Task: estimate the LDA result for Hf3V2Se8Te2 in P3m1, #156 (remark: another spin order may be lower).
Answer: magnetic moment per formula unit 2.29 μB

Task: estimate the r2SCAN result for WSiO5 in C2/c, #15.
Answer: net moment per formula unit 0.00 μB

Q: What does r2SCAN+rVV10 give for CuNb3S6 in P6322, #182?
A: The net magnetic moment is 0.00 μB per formula unit.

Q: What does r2SCAN+SOC give for PtNi2Al in I-4m2, #119?
A: The total magnetic moment per formula unit is 0.86 μB.

Task: estimate the r2SCAN result for VCo10B3 in Fm-3m, #225.
Answer: total spin moment 10.74 μB/formula unit

Q: What does r2SCAN+rVV10 give for Tl4Si2Te5Se in C2, #5?
A: The net moment is 0.00 μB/formula unit.

Q: What does r2SCAN give for Li3Mn7Cu3P7 in Cm?
A: The total magnetic moment is 0.00 μB per formula unit.

Q: What does r2SCAN give for Na3AuO2 in P42/mnm, #136?
A: The magnetic moment is 0.00 μB/formula unit.

Q: What does r2SCAN give for LiCuO in I4/mmm, #139?
A: The magnetic moment per formula unit is 0.00 μB.

Q: What does r2SCAN give for Gd4In2O9 in C2/m?
A: The magnetic moment per formula unit is 0.00 μB.

Q: What does r2SCAN+rVV10 give for VHf2SeS5 in Cm, #8 (remark: another spin order may be lower)?
A: The magnetic moment is 1.00 μB/formula unit.

Q: What does r2SCAN+U give for TiGeO2 in P2/m?
A: The net moment per formula unit is 0.00 μB.

Task: estimate the r2SCAN+U result for Li4MoO5 in P-1, #2.
Answer: total magnetic moment per formula unit 0.00 μB

Q: What does LDA give for Zr4Cr3C2N5 in R3m, #160 (remark: another spin order may be lower)?
A: The total magnetic moment is 6.35 μB per formula unit.

Q: What does PBEsol give for TbPtAs in F-43m, #216 (remark: another spin order may be lower)?
A: The magnetic moment is 5.99 μB/formula unit.

Q: What does r2SCAN give for NaLi2TaSi4O12 in P21, #4?
A: The magnetic moment per formula unit is 0.00 μB.

Q: What does r2SCAN+U give for Mg24Zn4PdV3O32 in I4/mmm (remark: the magnetic order is undecided)?
A: The total spin moment is 3.02 μB/formula unit.

Q: What does r2SCAN give for Pt3Al5Ge in P3m1, #156?
A: The total spin moment is 0.00 μB per formula unit.

Q: What does PBE give for B33 nickel titanium?
A: The total magnetic moment is 0.00 μB/formula unit.

Task: estimate the r2SCAN result for AgAsF6 (silver hexafluoroarsenate(V)) in Fm-3m, #225.
Answer: magnetic moment 0.00 μB/formula unit

Q: What does HSE06 give for NaErTe2 in R-3m (remark: other calculations of this phase find no net moment)?
A: The net magnetisation is 2.82 μB per formula unit.

Q: What does rVV10 give for Ca3Fe2O5 in Immm, #71 (remark: another spin order may be lower)?
A: The total spin moment is 5.57 μB/formula unit.

Task: estimate the HSE06 result for 4H-barium manganite.
Answer: magnetic moment 0.00 μB per formula unit

Task: estimate the r2SCAN+rVV10 result for Rb4La3PuSe8 in R-3m, #166.
Answer: net magnetic moment 5.00 μB/formula unit